At the r2SCAN level, CoZnGa3 (R-3m) shows a unit-cell volume (hexagonal axes) of 248.6 Å³, a number of atoms in the cell of 15 and a volume per atom of 16.57 Å³.
According to PET-OMAD-S (machine-learned potential), SiGe (P3m1) has a unit-cell volume (38 atoms) of 805.6 Å³ and a volume per atom of 21.20 Å³.
At the PBE level, LiTaO3 (R-3c) shows a unit-cell volume (hexagonal axes) of 325.0 Å³, a number of atoms in the cell of 30 and a volume per atom of 10.83 Å³.
According to r2SCAN, Nb2Ni2Zn3 (C2/m) has a unit-cell volume (Z = 2) of 196.0 Å³.
According to PBEsol, GeTe2 (P-3m1) has a unit-cell volume of 80.10 Å³ and a number of atoms in the cell of 3.
According to r2SCAN, Ru2IrO6 (P-3m1) has a unit-cell volume of 84.93 Å³, a number of atoms in the cell of 9 and a volume per atom of 9.437 Å³.
At the r²SCAN+rVV10 level, HgTlSi5As3 (R3m) shows a unit-cell volume (hexagonal axes, Z = 12) of 2999 Å³.
According to r2SCAN, CsAlAs2Se5 (P1) has a unit-cell volume of 284.7 Å³ and a number of atoms in the cell of 9.